First-principles data

MgMnRu2 (P4/mmm)
functional: r2SCAN
energy above the convex hull: 102 meV per atom
cohesive energy: 4.40 eV atom⁻¹
density of states at the Fermi energy: 0.50 per eV per atom
unrenormalised electronic heat capacity coefficient: 4.68 mJ/(mol K²)
ρ_calc: 8.28 g/cc

NiVAs (P-62m)
functional: r2SCAN
energy above the convex hull: 11 meV per atom
cohesive energy: 4.56 eV atom⁻¹
density of states at the Fermi energy: 0.80 per eV per atom
unrenormalised electronic heat capacity coefficient: 5.70 mJ/(mol K²)
ρ_calc: 7.71 g/cc

Ta4GeSiC2 (P-6m2)
functional: r2SCAN
energy above the convex hull: 59 meV per atom
cohesive energy: 7.50 eV atom⁻¹
density of states at the Fermi energy: 0.29 per eV per atom
unrenormalised electronic heat capacity coefficient: 5.52 mJ/(mol K²)
ρ_calc: 12.64 g/cc
ΔHf (incl. SOC): -0.551 eV atom⁻¹

Mo6W3Nb (P21/m)
functional: r2SCAN
energy above the convex hull: 6 meV per atom
cohesive energy: 6.45 eV atom⁻¹
density of states at the Fermi energy: 0.51 per eV per atom
unrenormalised electronic heat capacity coefficient: 11.9 mJ/(mol K²)
ρ_calc: 12.73 g/cc
ΔHf (incl. SOC): -0.036 eV atom⁻¹